{"compound": "Mn3Fe2Ge3O12", "space_group": "Ia-3d", "method": "HSE06", "calculated VBM–CBM gap [eV]": 3.25}